DFT results

Crystal	Space group	Method	Remark	Result
CoPtNi2Ag4	#107	PBEsol+SOC	another spin order may be lower	magnetic moment 2.45 μB/formula unit
V3Se4	#12	r2SCAN meta-GGA	not the ground state; doubtful: it relaxed to a cell whose proportions differ from the given one's by over 8%	magnetic moment 7.0 μB per formula unit